Calculated properties

We ran r2SCAN+D3(BJ) on Sc<sub>2</sub>O<sub>2</sub>IBr (space group C2/m, monoclinic) and found that its highest zone-center phonon frequency of the computed cell is 593.6 cm^-1.
We ran r2SCAN+rVV10 on I4<sub>1</sub>/amd Sn(110)/Cmce LaOS(111) and found that its shortest interatomic distance across the interface is 2.68 Å and its dipole-induced potential shift at the interface is 1.23 eV.
When the (100) surface of Cu2UO2(PO4)2 (space group C2/m) (ending in half a plane of Cu over 2 O, from the bulk band edges) is calculated with r²SCAN, the surface electron affinity χ is 7.0 eV.
We ran r²SCAN on Co<sub>4</sub>GaGe<sub>3</sub> (10-11) (space group R3, rhombohedral) (terminated by CoGe over Ge and, on the other side, terminated by Co over Ga) and found that its mean surface energy γ is 1.44 J/m^2 and its average of the principal surface stresses (mean of both faces, tension positive) is 3.2 N/m.